compound & space group & method & remark & formation energy [eV atom⁻¹] & measured \\
\hline
vacancy-ordered double perovskite Cs2ZrBr6 & Fm-3m & rev-vdW-DF2 & - & -2.04 & formation enthalpy = -1.917 eV/atom (298 K) \\
Cs3YU2Te6 & C2/m, monoclinic & r2SCAN+rVV10 & - & -1.40 & - \\
Sc(BF4)3 & P63/m, hexagonal & r2SCAN meta-GGA & - & -3.31 & - \\
ZrMoAl6 & P4/mmm & r2SCAN+rVV10 & - & -0.41 & - \\
La2Cu3Zn4Al & P-4m2 & r2SCAN meta-GGA & - & -0.29 & - \\
AuAg & R-3m, rhombohedral & MACE-MPA-0 (machine-learned potential) & - & -0.04 & Ag0.5Au0.5 (alloy, Fm-3m): formation enthalpy = -0.95 kcal/mol (solid solution) \\
Sc5TiAg4 & P4/mmm, tetragonal & r2SCAN meta-GGA & - & -0.19 & - \\
SrYAgS2Se & Cmcm, orthorhombic & GGA-PBEsol & - & -1.61 & - \\
Cu3Ti3S8 & R-3m & r2SCAN meta-GGA & - & -1.08 & - \\
GdLuO3 & R-3, rhombohedral & r2SCAN meta-GGA & - & -3.74 & - \\
Sm2Tc2O7 & Fd-3m & r2SCAN meta-GGA & - & -2.71 & - \\
C12H12CuN10O2 & P21/c, monoclinic & r2SCAN+rVV10 & - & -0.07 & - \\
SrLa3Ir8 & R3m & r2SCAN meta-GGA & - & -0.67 & - \\
Rh3Cu2In & P4/mmm, tetragonal & r2SCAN+D3(BJ) & - & -0.08 & - \\
Mg2RuPtCu4 & I4/mmm & MS-B86bl & - & -0.11 & - \\
LaAu2CuGa2 & P-3m1, trigonal & r2SCAN meta-GGA & doubtful: this method may have relaxed the cell to another structure than the given one & -0.54 & - \\